{"formula": "cubic FePd7", "sg": "Fm-3m, #225", "case": "+1.5% biaxial strain in the (110) plane", "xc": "SevenNet-0 (machine-learned potential)", "total energy per atom referenced to zero strain [meV atom⁻¹]": 4.921, "average in-plane stress (tensile positive) [GPa]": 3.430}
{"formula": "tetragonal Nb4Co3Ir", "sg": "I4/mmm, #139", "case": "-4.5% uniaxial strain along [110]", "xc": "PET-MAD-S 1.6 (machine-learned potential)", "total energy per atom referenced to zero strain [meV atom⁻¹]": 3.149, "tension-positive uniaxial stress [GPa]": -1.360}
{"formula": "GaAl4N2P3", "sg": "I-4m2", "case": "+0.8% biaxial strain in the (001) plane", "xc": "GGA-PBEsol", "total energy per atom referenced to zero strain [meV atom⁻¹]": 0.894, "average in-plane stress (tensile positive) [GPa]": 1.166}
{"formula": "orthorhombic W4Ru2CoCu", "sg": "Amm2, #38", "case": "+2% uniaxial strain along [001], other dimensions held", "xc": "r²SCAN", "remark": "doubtful", "total energy per atom referenced to zero strain [meV atom⁻¹]": 7.369}